Simulation summary

compound & symmetry & theory & remark & second-harmonic coefficient (d31) [pm/V] & second-harmonic coefficient (d32) [pm/V] & second-harmonic coefficient (d33) [pm/V] \\
\hline
Mg$_{3}$N$_{4}$W & Pmn2$_{1}$ & DFT-r2SCAN & signs depend on the cell's orientation & 3.49 & 3.29 & -0.97 \\